Q: What does r²SCAN give for SnGe₂Si (space group I4̄2d)?
A: The formation enthalpy is 0.04 eV per atom.

Q: What does AM05 give for GaGeO3 (space group P-31m) (remark: doubtful: it includes the strain energy of another functional's geometry)?
A: The formation enthalpy is -1.63 eV per atom.

Task: estimate the PET-OMAD-S (machine-learned potential) result for In₃Ga₄AlN₈ (space group Pm).
Answer: formation enthalpy -0.44 eV per atom

Q: What does r²SCAN give for Zn₂NCl (space group Pna2₁)?
A: The formation enthalpy is -0.65 eV per atom.

Task: estimate the r2SCAN+rVV10 result for KTlAgBr₅ (space group C2/c).
Answer: formation enthalpy -0.87 eV per atom

Q: What does r²SCAN give for Mg₂InGa₆ (space group Immm)?
A: The formation enthalpy is -0.06 eV per atom.

Task: estimate the r²SCAN result for Nb₁₀Si₆N (space group P3̄1m).
Answer: formation enthalpy -0.80 eV per atom

Task: estimate the r²SCAN result for CaNi (space group Cmcm).
Answer: formation enthalpy -0.07 eV per atom